Calculated properties

mBEEF predicts that GeSSe (space group Cc) has a unit cell volume (Z = 4) of 325.2 Å³.
PET-OMat-S (machine-learned potential) gives hexagonal Ga5Au (space group P-62m) a unit cell volume (Z = 1) of 113.6 Å³.
PBE predicts that orthorhombic Ru2CoHf2Si4 (space group Imm2) has a unit cell volume of 285.0 Å³, a number of formula units Z of 2 and a volume per atom of 15.83 Å³.
PBE predicts that monoclinic MoTaHfC3 (space group C2/c) has a unit cell volume (Z = 4) of 271.9 Å³.